Crystal  Space group  Theory  Result
Ba9La3Mg5Nb7O36  Pmm2, orthorhombic  r2SCAN  nearest neighbours (Nb–O) 1.90 Å; nearest neighbours (Mg–O) 2.05 Å; nearest neighbours (La–O) 2.53 Å; nearest neighbours (Ba–O) 2.81 Å
ZnNi7Fe16O32  P1, triclinic  r2SCAN+U  nearest neighbours (Fe–O) 1.87 Å; nearest neighbours (Zn–O) 1.94 Å; nearest neighbours (Ni–O) 2.01 Å
La3Ir2Si3  Cmcm, orthorhombic  r2SCAN  nearest neighbours (Ir–Si) 2.42 Å; nearest neighbours (La–Si) 3.09 Å
MgIn5  P4/mmm, tetragonal  r2SCAN  nearest neighbours (Mg–In) 3.16 Å; nearest neighbours (In–In) 3.26 Å
Ca3Ni2As4  C2/m, monoclinic  r2SCAN  nearest neighbours (Ni–As) 2.23 Å; nearest neighbours (Ca–Ni) 3.00 Å; nearest neighbours (Ca–As) 3.03 Å
Ba6Y2Fe4O15  P2/c, monoclinic  r2SCAN+U  nearest neighbours (Fe–O) 1.84 Å; nearest neighbours (Y–O) 2.23 Å; nearest neighbours (Ba–O) 2.53 Å
Sr5CaBr12  C2/m  r2SCAN+rVV10  nearest neighbours (Ca–Br) 2.92 Å; nearest neighbours (Sr–Br) 3.03 Å
ordered Ba1.5Sr0.5LaTe3  C2/m, monoclinic  r2SCAN+rVV10  nearest neighbours (La–Te) 3.27 Å; nearest neighbours (Sr–Te) 3.31 Å; nearest neighbours (Ba–Te) 3.44 Å
LiNpBr5  C2/c  r2SCAN+U  nearest neighbours (Li–Br) 2.52 Å; nearest neighbours (Np–Br) 2.74 Å
CaIrZn  Imma, orthorhombic  r2SCAN  nearest neighbours (Zn–Zn) 2.62 Å; nearest neighbours (Ir–Zn) 2.64 Å; nearest neighbours (Ca–Ir) 3.01 Å
Ag5Sb  Amm2, orthorhombic  r2SCAN  nearest neighbours (Ag–Ag) 2.88 Å; nearest neighbours (Ag–Sb) 2.99 Å
ordered ScSb0.2As0.8  I4/m, tetragonal  r2SCAN  nearest neighbours (Sc–As) 2.70 Å; nearest neighbours (Sc–Sb) 2.79 Å
MgMn3Rh3P4  P-6m2, hexagonal  r2SCAN  nearest neighbours (Rh–P) 2.31 Å; nearest neighbours (Mn–P) 2.48 Å; nearest neighbours (Mg–P) 2.80 Å
KAgZnSe2  Cmme, orthorhombic  r2SCAN+rVV10  nearest neighbours (Ag–Se) 2.48 Å; nearest neighbours (Zn–Se) 2.49 Å; nearest neighbours (K–Se) 3.45 Å
Sc8P4S3  C2/m  r2SCAN  nearest neighbours (Sc–P) 2.56 Å; nearest neighbours (Sc–S) 2.62 Å
Hf2TiAl  P4/mmm, tetragonal  r2SCAN  nearest neighbours (Hf–Al) 2.98 Å; nearest neighbours (Hf–Ti) 2.98 Å
ScRu2Al2  P4/mbm, tetragonal  r2SCAN  nearest neighbours (Ru–Al) 2.54 Å; nearest neighbours (Sc–Al) 2.80 Å
C16H13ClO2S  P-1, triclinic  r2SCAN+rVV10  nearest neighbours (C–H) 1.08 Å; nearest neighbours (C–O) 1.37 Å; nearest neighbours (C–C) 1.38 Å; nearest neighbours (O–S) 1.50 Å; nearest neighbours (C–Cl) 1.74 Å
Ti2Nb2Co  I4/mmm  r2SCAN  nearest neighbours (Ti–Co) 2.66 Å; nearest neighbours (Nb–Nb) 2.77 Å
Ti4V2C3S3  C2/c  r2SCAN  nearest neighbours (V–C) 2.09 Å; nearest neighbours (Ti–C) 2.14 Å; nearest neighbours (Ti–S) 2.49 Å
SrCu3Rh4O12  Im-3, cubic  r2SCAN  nearest neighbours (Cu–O) 1.86 Å; nearest neighbours (Rh–O) 2.01 Å; nearest neighbours (Sr–O) 2.65 Å
La3Pd2Si2N3  I4/mmm, tetragonal  r2SCAN  nearest neighbours (Si–N) 1.74 Å; nearest neighbours (Pd–Si) 2.41 Å; nearest neighbours (La–N) 2.46 Å
La2Pd6BSb  R-3m, rhombohedral  r2SCAN  nearest neighbours (Pd–B) 2.07 Å; nearest neighbours (Pd–Sb) 2.71 Å; nearest neighbours (La–Pd) 3.03 Å
Cs3Tm3NpS8  R-3m  r2SCAN+rVV10  nearest neighbours (Np–S) 2.71 Å; nearest neighbours (Tm–S) 2.71 Å; nearest neighbours (Cs–S) 3.47 Å